DFT results

When trigonal KS₂Sb [P3̄m1] is calculated with PET-OMAD-S+D3(BJ) (machine-learned potential), the heat of formation is -0.83 eV atom⁻¹. When TaOI2 [C2/m] is calculated with r2SCAN+rVV10, the E_hull is 0.0 meV/atom, the cohesive energy (E_coh) is 5.00 eV atom⁻¹, the crystallographic density D_x is 6.97 g cm⁻³ and the E_form (SOC) is -1.460 eV atom⁻¹. We ran r2SCAN+rVV10 with HSE06 band edges on Al on Sn's site in Cs2Sn(NH2)6 [P-3] and found that its number of singly occupied orbitals in the +1 charge state is 0.00, its number of singly occupied orbitals in the 0 charge state is 1 and its number of singly occupied orbitals in the -1 charge state is 0.00. When orthorhombic GaO₇SbY₂ [Imma] is calculated with DFT (r2SCAN), the volume per atom is 12.0 A^3/atom.